At the r2SCAN level, the random-alloy phase of Sr2Ru0.467Rh0.533O4 [I4/mmm] shows a mean magnitude of m_s(Rh) inside atomic spheres of 0.26 μ_B, a mean magnitude of m_s(Ru) inside atomic spheres of 1.36 μ_B and a mean magnitude of m_s(O) inside atomic spheres of 0.09 μ_B.
According to PBEsol+D3(BJ)-ATM+SOC, cassiterite (SnO2) ((100) biaxial strain, ε_∥ = +1.5%, ε_⊥ = 0) has a lowest optical phonon frequency at Γ (imaginary shown as negative) of 116.7 cm-1.
At the r2SCAN+U level, Nd3Ti3O8Se2 [P21/m] (remark: 4f levels left out) shows an energy above the convex hull of 0.0 meV per atom, a density of 5.81 g/cm³ and a total magnetic moment μ_tot excluding 4f electrons of 0.00 μB per formula unit.
At the r2SCAN+U level, ZnV3O7 [P-1] shows a C44 of 48.9 GPa, a C55 of 46.5 GPa, a C66 of 62.1 GPa, a C14 of 15.4 GPa, a C15 of -17.2 GPa and a C16 of -31.3 GPa.
According to r2SCAN+rVV10, LiYI3 [P21/m] has a splitting between the top valence band and the next same-spin band of 0.00 eV.
According to r2SCAN+D3(BJ), a two-dimensional structure of PbZnSeTe [P3m1] (thickness of 2 layers) has a hole conductivity effective mass (directional harmonic mean) of 1.103 mₑ.
At the r2SCAN level, Ag3NSeO3 [R3c] shows a n_o of 2.256 and a refractive index for light polarized along the c axis of 2.280.
At the HSE06 level, Ni5In2 [Cccm] (-1.5% (001) biaxial strain) shows a theoretical E_gap of 0.00 eV.